Calculated properties

formula, space group, case, method, surface energy [J/m2]
Mg4Ti3VN8, #166, (01-12) slab, r2SCAN, 1.1